r2SCAN+U predicts that MoO5S [#85] (remark: the magnetic order is undecided) has a largest atomic moment of 1.63 μB, a magnetisation of 0.00 T and a lead of parallel spins over the best other order of 0.0 meV per magnetic atom. WC gives HfInNaF6 [#149] (biaxially strained by +3% in the (10-10) plane) an electron effective mass of 0.75 electron masses. r2SCAN+rVV10 with HSE06 band edges gives a Se dopant on an As site in Al2Sr3As4 [#15] (8f position, fractional coordinates 0.16, 0.08, 0.57, synthesis conditions most favouring the defect) a formation energy with Fermi level in mid gap of 0.91 eV. r²SCAN predicts that Hf3SrN4 [#194] has a states at Fermi level with spin-orbit coupling of 0.20 per eV per atom. r²SCAN gives Ba2RhCu3Sb4 [P-4m2] a states at the Fermi level per eV per atom of its element (Ba 5d) of 0.32, a states at the Fermi level per eV per atom of its element (Rh 4d) of 0.83, a states at the Fermi level per eV per atom of its element (Cu 3d) of 0.086, a states at the Fermi level per eV per atom of its element (Sb 5s) of 0.034 and a states at the Fermi level per eV per atom of its element (Sb 5p) of 0.35. r2SCAN shifted to the HSE06 gap + SOC gives K2RbIF8 [#119] a refractive index at long wavelengths of 1.61, an electronic permittivity of 2.61, a refractive index at 589 nm of 1.65, a birefringence at long wavelengths of 0.002, a birefringence at 589 nm of 0.002 and a Abbe number of 26. r²SCAN gives CuY4LiO8 [#65] a volume of 12.2 Å³ per atom. r²SCAN gives Ca6Pd5Sn [Immm] a permittivity at 633 nm (ε1) of -11 and a permittivity at 633 nm (ε2) of 8.6.